DFT results

Hf3TaCN3 in P3m1
functional: r²SCAN
mean atomic volume: 11.5 A^3/atom